First-principles data

ZnNi₁₄Cr (space group P4/mmm) by DFT (r2SCAN) -> E above hull 20 meV per atom, cohesive energy E_c 4.39 eV per atom, density of states at the Fermi level 0.97 per eV per atom, γ_band 36.5 mJ/(mol K²), theoretical density 9.04 g/cm^3
Ni₉CuO₁₀ (space group P1̄) by r2SCAN+U -> vib. entropy (50 K) 10 J/(mol K), vib. entropy (100 K) 70 J/(mol K), vib. entropy (200 K) 236 J/(mol K), vib. entropy (298 K) 382 J/(mol K), vib. entropy (600 K) 694 J/(mol K), vib. entropy (1000 K) 940 J/(mol K)
MoReB₂ (space group I4̄m2), 1 + 1 superlattice by PBEsol+DMFT -> electronic specific heat coefficient 4.096 mJ/(mol K²)
RhNiCoNb (space group Pmmm) by DFT (r2SCAN) -> E above hull 19 meV per atom, cohesive energy E_c 5.60 eV per atom, density of states at the Fermi level 0.31 per eV per atom, γ_band 2.96 mJ/(mol K²), theoretical density 10.09 g/cm^3
Ni2PdZn3 (space group P4/mmm) by DFT (r2SCAN) -> E above hull 18 meV per atom, cohesive energy E_c 3.32 eV per atom, density of states at the Fermi level 0.31 per eV per atom, γ_band 4.44 mJ/(mol K²), theoretical density 9.40 g/cm^3
CaPtZnSi2 (space group I-4m2) by DFT (r2SCAN) -> E above hull 14 meV per atom, cohesive energy E_c 4.41 eV per atom, density of states at the Fermi level 0.28 per eV per atom, γ_band 3.30 mJ/(mol K²), theoretical density 6.88 g/cm^3, ΔE_f with SOC -0.689 eV per atom
In₂Ru₂YC (space group P4/mmm) by PBEsol+DMFT -> electronic specific heat coefficient 11.016 mJ/(mol K²)
MgHf3Fe8 (space group R3m) by DFT (r2SCAN) -> E above hull 43 meV per atom, cohesive energy E_c 4.99 eV per atom, density of states at the Fermi level 0.60 per eV per atom, γ_band 16.9 mJ/(mol K²), theoretical density 9.76 g/cm^3, ΔE_f with SOC -0.154 eV per atom
MnRuBe4 (space group F-43m) by DFT (r2SCAN) -> E above hull 0.0 meV per atom, cohesive energy E_c 4.52 eV per atom, density of states at the Fermi level 0.24 per eV per atom, γ_band 3.42 mJ/(mol K²), theoretical density 5.68 g/cm^3
CaBe2Ge2-type Ni₂CeAs₂ by DFT (r2SCAN) -> cohesive energy E_c 4.71 eV per atom, density of states at the Fermi level 0.63 per eV per atom, γ_band 7.40 mJ/(mol K²), theoretical density 8.17 g/cm^3
Heusler SnCaLi₂ by DFT (r2SCAN) -> E above hull 0.0 meV per atom, cohesive energy E_c 2.70 eV per atom, density of states at the Fermi level 0.02 per eV per atom, γ_band 0.20 mJ/(mol K²), theoretical density 3.46 g/cm^3, ΔE_f with SOC -0.580 eV per atom
SnCr₂SrO₆ (space group R3) by r2SCAN+U -> vib. entropy (50 K) 8 J/(mol K), vib. entropy (100 K) 36 J/(mol K), vib. entropy (200 K) 108 J/(mol K), vib. entropy (298 K) 176 J/(mol K), vib. entropy (600 K) 325 J/(mol K), vib. entropy (1000 K) 447 J/(mol K)